{"compound": "monoclinic AuSbTe", "space_group": "C2/c, no. 15", "method": "HSE06+SOC", "smallest principal value of intrinsic σ/τ at 300 K [×10¹⁸ per Ω m s]": 0.0024, "smallest principal value of intrinsic σ/τ at 600 K [×10¹⁸ per Ω m s]": 0.31, "smallest principal value of intrinsic σ/τ at 900 K [×10¹⁸ per Ω m s]": 1.9}